First-principles data

At the r2SCAN meta-GGA level, the Hf-Co-In compound HfCoIn (Cmcm, #63) shows a mean Hf Bader volume of 14.9 Å^3, a mean Co Bader volume of 16.3 Å^3 and a mean In Bader volume of 23.6 Å^3.